First-principles data

DFT (r2SCAN) run on SrGe2O (space group R3m) finished: ΔH_f = -1.42 eV per atom
DFT (r2SCAN) run on intermetallic ScNi3 (space group Pm-3m) finished: ΔH_f = -0.36 eV per atom
DFT (PBEsol) run on Ba2PbSnO6 (space group Fm-3m) finished: ΔH_f = -2.02 eV per atom
B3LYP run on SiTeS (space group I212121) finished: ΔH_f = -0.36 eV per atom
r2SCAN+U run on barium vanadium oxide (BaV6O12) (space group I4/m) finished: ΔH_f = -2.64 eV per atom
SevenNet-l3i5 (machine-learned potential) run on Mg3O2Se (space group P-3m1) finished: ΔH_f = -1.88 eV per atom
DFT (PBE) run on HfTa2CN2 (space group P3m1) finished: ΔH_f = -1.03 eV per atom
DFT (r2SCAN) run on thorium iridium boride (ThIr3B2) (space group P6/mmm) finished: ΔH_f = -0.75 eV per atom